Simulation summary

Crystal, Symmetry, Functional, Mean bond length between the Co site and its 12 nearest neighbours [Å]
monoclinic Rh3CoGa2, "P2/m, #10", r2SCAN, 2.711